DFT results

Q: What does HSE06+D3 give for C2HgN2Se2 (space group C2/m, monoclinic) (at p = 2 GPa)?
A: The longest C bond length in the first coordination shell is 1.164 Å and the volume strain εV is -13.41 %.